PET-OMat-S (machine-learned potential) gives Nb₄CuNiAl₆ in P2/m, monoclinic a volume of the unit cell (12 atoms) of 182.1 Å³.

HSE06 gives ordered Fe₂CoSn₀.₂₅Ge₀.₇₅ in P4̄3m, cubic a volume of the unit cell (16 atoms) of 204.5 Å³.

GGA-PBE gives CSi3 in R3m a volume of the unit cell (hexagonal axes, Z = 3) of 178.7 Å³.

r2SCAN+SOC gives La₂Zn₃Ge in Pmm2, orthorhombic a volume of the unit cell of 140.7 Å³, a number of atoms in the cell of 6 and a volume per atom of 23.45 Å³.

PBE+U gives V₂SnO₆ in R3m, rhombohedral a volume of the unit cell (hexagonal axes, Z = 9) of 1215 Å³ and a volume per atom of 15.00 Å³.

r²SCAN gives TiIrO4 in Pc a volume of the unit cell (24 atoms) of 254.6 Å³.

PET-OMat-S (machine-learned potential) predicts that SrInAlS₄ in P4/nbm, tetragonal has a volume of the unit cell (Z = 2) of 365.9 Å³.

r²SCAN gives Fe2C2N3H3F5 in C2/c a volume of the unit cell of 642.6 Å³ and a number of formula units Z of 4.

r²SCAN gives C15 HfW₂ a volume of the unit cell (24 atoms) of 436.8 Å³.

PET-OMat-S (machine-learned potential) gives AgNbP₂ in R3̄m, rhombohedral a volume of the unit cell (hexagonal axes, Z = 3) of 205.5 Å³.

vdW-DF3-opt1 predicts that hexagonal WSi₂ has a volume of the unit cell of 121.9 Å³ and a number of formula units Z of 3.

PET-MAD-S 1.6 (machine-learned potential) predicts that BaSrSH₂ in C2/m, monoclinic has a volume of the unit cell (20 atoms) of 464.9 Å³ and a volume per atom of 23.25 Å³.